Simulation summary

amorphous Zr45Sr33Al17La5 oxynitride with 38% N / r2SCAN+rVV10 (remark: a learned potential made the glass) / density ρ: 4.70 g/cm^3